First-principles data

compound & space group & system & functional & result \\
\hline
NbOsP & F-43m & - & PET-OMat-S (machine-learned potential) & formation energy -0.36 eV/atom \\
gallium mononitride (GaN) & - & Cd$_{\mathrm{Ga}}$-Ge$_{\mathrm{Ga}}$ pair & r2SCAN meta-GGA & pair binding energy for Cd$_{\mathrm{Ga}}$[0] + Ge$_{\mathrm{Ga}}$[+] ⇌ (Cd$_{\mathrm{Ga}}$–Ge$_{\mathrm{Ga}}$)[+] (energy released on pairing) 0.20 eV; pair binding energy for Cd$_{\mathrm{Ga}}$[−] + Ge$_{\mathrm{Ga}}$[+] ⇌ (Cd$_{\mathrm{Ga}}$–Ge$_{\mathrm{Ga}}$)[0] (energy released on pairing) 0.53 eV \\